Calculated properties

Within PBEsol, rhombohedral SnTiCd2O6 in R3 is found to have a unit-cell volume (hexagonal axes) of 370.9 Å³ and a number of atoms in the cell of 30.